Computed values

When InMgLaCa (space group F$\bar{4}$3m) is calculated with r²SCAN, the lightness (L*) is 85, the CIELAB red-green coordinate a* is -5, the CIELAB b* is 1 and the CIE 1976 a,b chroma is 5. When Pt$_{4}$MnSr$_{2}$Ge$_{3}$ (space group P$\bar{4}$m2) is calculated with r²SCAN, the g(E$_{F}$) is 0.42 per eV per atom. We ran r²SCAN on Na4GaICl4 (space group C2/m) and found that its formation energy from the elements is -1.69 eV atom⁻¹. When HgBe$_{4}$S$_{5}$ (space group R3m) is calculated with GGA-PBEsol, the average electron effective mass is 0.46 m₀. When Y$_{2}$AsPO$_{6}$ (space group R3m) is calculated with r²SCAN, the formation energy from the elements is -2.76 eV atom⁻¹. When Sn$_{2}$BiAgS$_{4}$ (space group P2/m) is calculated with r²SCAN, the solar absorptance of an opaque sample is 49 %, the T$_{lum}$ (film thickness 10 nm) is 18 %, the energy width ΔE of the hyperbolic window is 0.00 eV and the mean imaginary part of the interband dielectric function from 800 to 2500 nm is 15. We ran r²SCAN on non-crystalline W$_{68}$Co$_{12}$Zr$_{8}$Si$_{12}$ (remark: a learned potential made the glass) and found that its harmonic phonon specific heat at 500 K is 0.171 J/g·K and its harmonic phonon specific heat at 600 K is 0.172 J/g·K. When SrSO3 (space group P21/m) is calculated with r²SCAN shifted to the HSE06 gap, the static refractive index n(0) is 1.74, the electronic dielectric constant is 3.04, the n(589 nm) is 1.76, the long-wavelength Δn is 0.099, the Δn at 589 nm is 0.104 and the Abbe coefficient is 54. When holes in CrVO4-type InPO4 (space group Cmcm) is calculated with r²SCAN with spin–orbit coupling, the thermopower S with 1e+18 carriers/cm³ at 300 K is 558 uV/K, the thermopower S with 1e+19 carriers/cm³ at 300 K is 361 uV/K, the thermopower S with 1e+20 carriers/cm³ at 300 K is 176 uV/K and the thermopower S with 1e+21 carriers/cm³ at 300 K is 62 uV/K. We ran HSE on interstitial C in amorphous HfO2 (mean over sites) (remark: this method missed its lab check; a learned potential made the glass) and found that its vertical defect level above E$_{v}$, charge state +1 to 0 is 5.00 eV, its vertical transition level (+1 → 0), depth below the conduction band minimum is 0.62 eV, its vertical defect level above E$_{v}$, charge state 0 to +1 is 1.78 eV, its vertical transition level (0 → +1), depth below the conduction band minimum is 3.84 eV, its vertical defect level above E$_{v}$, charge state 0 to -1 is 5.04 eV and its vertical transition level (0 → -1), depth below the conduction band minimum is 0.64 eV. When ZrSrSi$_{2}$O$_{7}$ (space group C2) is calculated with r²SCAN+D3(BJ), the ε(0) is 11.3. When La7Sn3N2 (space group Cmmm) is calculated with r²SCAN, the atomic volume is 27.6 Å³/atom. When K$_{2}$LiS$_{3}$C$_{3}$N$_{3}$ (space group Pna2$_{1}$) is calculated with HSE, the calculated min. direct gap is 5.71 eV and the calculated band gap in the presence of spin-orbit coupling is 5.66 eV. When Bi$_{2}$RbBr$_{7}$ (space group P$\bar{1}$) is calculated with r²SCAN+rVV10, the ratio of bulk to shear moduli (K/G) is 2.64, the speed of sound (longitudinal) is 2.16 km/s, the S-wave velocity V$_{S}$ is 1.08 km/s, the Debye velocity is 1.21 km/s, the characteristic Debye temperature Θ is 111 K and the minimum lattice thermal conductivity κ$_{min}$ is 0.22 W/m-K. When rutile niobium(IV) oxide is calculated with r²SCAN, the Young's modulus is 268 GPa. We ran r²SCAN with HSE06 band edges on Ca$_{i}$ in calcium scandium oxide (space group Fd$\bar{3}$m) (in the growth that favours it most) (remark: further charges may be stable) and found that its ΔE$_{f}$(q = +2) with the Fermi energy at the VBM is -6.79 eV. When SnHfPd$_{2}$ (space group Pmmn) is calculated with HSE, the calculated bandgap is 0.00 eV. We ran MACE-MPA-0 (machine-learned potential) on SrPdP (space group P63/mmc) and found that its formation energy from the elements is -1.01 eV atom⁻¹. When Fm-3m Pt(111) on P212121 ZnO2H2(001), fit 2 is calculated with r²SCAN+rVV10, the shortest nearest-neighbour distance across the interface is 2.05 Å and the interfacial dipole energy is -0.262 eV. We ran r²SCAN+rVV10 with HSE06 band edges on monoclinic Ta$_{2}$Te$_{3}$(20$\bar{1}$) on top of tetragonal BiOF(001) (remark: this method failed a lab check: a barrier's change between two metals on one substrate) and found that its Schottky barrier height for electrons is 1.66 eV and its Schottky barrier height for holes is 2.54 eV. We ran r²SCAN on Ir$_{7}$Ga$_{5}$Ba$_{20}$O$_{44}$ (space group Pm) and found that its formation energy from the elements is -2.28 eV atom⁻¹. When SnMnGeO$_{6}$ (space group P$\bar{3}$1c) is calculated with r²SCAN+U (remark: without scattering by spins), the lattice thermal conductivity along the a axis at 300 K from the Boltzmann transport equation with r2SCAN+U is 29.84 W/m-K, the b-axis κ$_{L}$ at 300 K from the phonon BTE with r2SCAN+U is 29.84 W/m-K, the κ$_{L}$ along c at 300 K (r2SCAN+U, phonon BTE) is 28.58 W/m-K, the largest principal value of the r2SCAN+U BTE lattice thermal conductivity tensor at 300 K is 29.84 W/m-K and the orientation-averaged κ$_{ph}$ at 300 K with all elements monoisotopic (Boltzmann transport, r2SCAN with a Hubbard U correction) is 30.56 W/m-K. We ran r²SCAN on barium ditelluride (space group I4/mcm) and found that its dimensionless Fröhlich hole–LO-phonon coupling strength is 0.95 and its Frohlich parameter (electron) is 1.0. When Sn on In's site next to W on In's site in bixbyite In2O3 (space group Ia-3) is calculated with HSE, the association energy for Fermi level at the host's own trapped hole's level (isolated defects minus complex) is -0.99 eV, the association energy for Fermi energy at mid-gap (isolated defects minus complex) is -0.99 eV, the association energy for Fermi energy at the conduction band edge (isolated defects minus complex) is -0.51 eV and the association energy for neutral defects (isolated defects minus complex) is -0.51 eV. We ran r²SCAN on an AgPtZrMg(110) slab (space group F$\bar{4}$3m) (7.0 Å film) and found that its surface energy per unit area is 1.32 J/m2. We ran r²SCAN on ZnCo$_{2}$Ta$_{2}$ (space group P4/mbm) (remark: metallic, and in good metals electrons carry most of the heat) and found that its ratio of bulk to shear moduli (K/G) is 2.21, its speed of sound (longitudinal) is 4.91 km/s, its S-wave velocity V$_{S}$ is 2.61 km/s, its Debye velocity is 2.92 km/s, its characteristic Debye temperature Θ is 358 K and its minimum lattice thermal conductivity κ$_{min}$ is 0.96 W/m-K. When Ba vacancy in BaNb2O6 (space group Pbam) (in the growth that favours it most) is calculated with r²SCAN with HSE06 band edges, the ΔE$_{f}$(q = +2) with the Fermi energy at the VBM is 2.20 eV, the ΔE$_{f}$(q = +1) with the Fermi energy at the VBM is 2.82 eV and the ΔE$_{f}$(q = -2) with the Fermi energy at the VBM is 5.28 eV. When a two-dimensional crystal of Ni$_{2}$PTe$_{2}$ (space group P6$_{3}$/mmc) (2 layers) is calculated with r²SCAN+D3(BJ), the cleavage energy E$_{cl}$ is 0.47 J/m2. When BaCu2Se2 (space group Pnma) (+1.2% biaxial strain in the (001) plane) is calculated with MACE-MPA-0 (machine-learned potential), the strain energy per atom is 1.702 meV per atom and the avg. in-plane stress (+ = tension) is 0.984 GPa. We ran r²SCAN on AuRh$_{2}$Mg$_{2}$Sc$_{5}$ (space group P4/mbm) and found that its formation energy from the elements is -0.59 eV atom⁻¹. We ran r²SCAN on GaPt$_{2}$Zr$_{2}$Sb (space group I$\bar{4}$2d) and found that its maximum e$_{33}$ over all directions is 0.23 C m⁻², its highest longitudinal piezoelectric charge constant d is 1.6 pC/N, its maximum shear piezoelectric coefficient d is 2.8 pC/N, its hydrostatic d coefficient magnitude is 0.0 pC/N, its longitudinal piezoelectric g constant maximised over direction is 8.7 mV m/N and its square of the maximum thickness-mode electromechanical coupling factor is 0.1 %. We ran r²SCAN on Ni2PdB (space group Cmcm) and found that its atomic volume is 10.3 Å³/atom.